Simulation summary

r²SCAN predicts that Y2VO8P [I-4m2, no. 119] has an electron density of states mass of 1.9 m_e, an effective density of conduction states at 300 K of 6.8e+19 per cm³, a distance to the next conduction band of 0.31 eV, a hole mass of 5.0 m_e, a hole density of states mass of 5.7 m_e and an effective density of valence states at 300 K of 3.4e+20 per cm³.
r²SCAN+rVV10 gives amorphous Zr-doped HfO2 (22 cation % Zr) (remark: a learned potential made the glass) a density of 8.62 g/cm³.
r²SCAN predicts that Lu6WO12 [R-3] has a gap slope with pressure of -22.0 meV/GPa, a calculated gap slope with log volume of 3.65 eV, a calculated least direct gap slope with log volume of 3.52 eV and a hydrostatic bulk modulus of 166 GPa.
the study of a defect (r²SCAN, against HSE06's band edges) gives an Ag interstitial defect in AlGa2InO6 [C2/c, no. 15] a defect's formation energy in mid-gap, under the growth that favours it of 3.35 eV and an interstitial's formation energy in mid-gap, from its element of 3.35 eV.
r²SCAN predicts that Y3O3Se [R-3, no. 148] has an elastic constant (C15) of 1.0 GPa.
r²SCAN+rVV10 predicts that Y8IrGe3Te4 [R-3m] has a plasma frequency of 1.62 eV, a rms Fermi velocity of 2.50 ×10⁵ m/s and a resistivity times mean free path of 50.4 ×10⁻¹⁶ Ω m².
PBEsol+DMFT gives NiCu2Pt6Co3 [C2/m, no. 12] a largest lasting moment of a d shell in the paramagnet of 1.704 μB and a largest instantaneous moment of a d shell of 1.925 μB.
r²SCAN + spin-orbit coupling gives AgRh(SO4)2 [C2/m] a undoped conductivity over relaxation time (900 K) of 0.0010 ×10¹⁸ per Ω m s.